Computed values

compound & symmetry & functional & energy spacing of the two uppermost valence bands [eV] \\
\hline
SnLiRbAs2 & C2/m & r2SCAN+rVV10 & 0.31 \\